Simulation summary

crystal, space group, system, method, Seebeck coefficient at 300 K (doping 1e+18 per cm³) [μV/K], Seebeck coefficient at 300 K (doping 1e+19 per cm³) [μV/K], Seebeck coefficient at 300 K (doping 1e+20 per cm³) [μV/K], Seebeck coefficient at 300 K (doping 1e+21 per cm³) [μV/K]
Ba2P7Br, #11, CB electrons, HSE06 + SOC, -514, -318, -145, -53
SrNiF6, #166, p-type carriers, r2SCAN+U + SOC, 667, 469, 276, 116